First-principles data

Sn₃PdHf₅ (P6₃/mcm)
functional: DFT (r2SCAN)
mean interband ε″ (800–2500 nm): 31

Cd₃Gd (P6₃/mmc)
functional: DFT (r2SCAN)
mean interband ε″ (800–2500 nm): 47